First-principles data

monoclinic Cd2Fe2Ge2N [C2/m] by PBEsol+DMFT -> Sommerfeld coefficient γ 8.078 mJ/(mol K²)
cubic NbAl [Fd-3m] by PBEsol+DMFT -> Sommerfeld coefficient γ 3.454 mJ/(mol K²)
orthorhombic NaRuFeP2 [F222], I-4m2 order by PBEsol+DMFT -> Sommerfeld coefficient γ 10.595 mJ/(mol K²)
VSn2Se6 [P-31m] by PBEsol+DMFT -> Sommerfeld coefficient γ 12.537 mJ/(mol K²)
rhombohedral PdGe [R-3m] by PBEsol+DMFT -> Sommerfeld coefficient γ 1.884 mJ/(mol K²)
monoclinic La2CoAg [P21/m], +0.75% uniaxial strain along [010] by PBEsol+DMFT -> Sommerfeld coefficient γ 7.172 mJ/(mol K²)
tetragonal NiAu4Ag [P4/mmm] by PBEsol+DMFT -> Sommerfeld coefficient γ 9.762 mJ/(mol K²)
TiSnS3Se [Cm] by PBEsol+DMFT -> Sommerfeld coefficient γ 2.454 mJ/(mol K²)
orthorhombic HfV3CN3 [Amm2], on the lattice of HfNb3CN3 by PBEsol+DMFT -> Sommerfeld coefficient γ 12.128 mJ/(mol K²)
Nb4CoAs [P4/mcc] by PBEsol+DMFT -> Sommerfeld coefficient γ 11.832 mJ/(mol K²)
monoclinic CoIr2Ge4 [C2/m] by PBEsol+DMFT -> Sommerfeld coefficient γ 12.635 mJ/(mol K²)
orthorhombic Pt4NiAl4Co [Amm2] by PBEsol+DMFT -> Sommerfeld coefficient γ 23.79 mJ/(mol K²)
orthorhombic CuFe2S3 (010) surface [Pnma], 4.8 Å film by PBEsol+DMFT (remark: doubtful: differences from other cells or methods may come from unequal k-meshes, smearings or other settings) -> Sommerfeld coefficient γ 21.852 mJ/(mol K²)
VAl5 [P6322] by PBEsol+DMFT -> Sommerfeld coefficient γ 16.950 mJ/(mol K²)
Ta3W2Mo [P4/mmm] by PBEsol+DMFT -> Sommerfeld coefficient γ 11.016 mJ/(mol K²)
tetragonal Al2Ni [I4/mcm] by PBEsol+DMFT -> Sommerfeld coefficient γ 2.808 mJ/(mol K²)
hexagonal W2TiTe6 [P-6m2] by PBEsol+DMFT -> Sommerfeld coefficient γ 5.499 mJ/(mol K²)
tetragonal NbCoSi2 [P4/nmm] by PBEsol+DMFT -> Sommerfeld coefficient γ 5.004 mJ/(mol K²)
tetragonal Ni5LiP [P4/mmm], +3% uniaxial strain along [110] by PBEsol+DMFT -> Sommerfeld coefficient γ 30.359 mJ/(mol K²)
orthorhombic AgPdO2 [Pmmm] by PBEsol+DMFT -> Sommerfeld coefficient γ 4.572 mJ/(mol K²)
VB [I41/amd] by PBEsol+DMFT -> Sommerfeld coefficient γ 1.970 mJ/(mol K²)
trigonal TiWC [P31m] by PBEsol+DMFT -> Sommerfeld coefficient γ 3.771 mJ/(mol K²)
tetragonal Lu3Ru2Al [P4/mmm], -3.6% biaxial strain in the (001) plane by PBEsol+DMFT -> Sommerfeld coefficient γ 6.822 mJ/(mol K²)
tetragonal W6PtRh [P4/mmm] by PBEsol+DMFT -> Sommerfeld coefficient γ 17.760 mJ/(mol K²)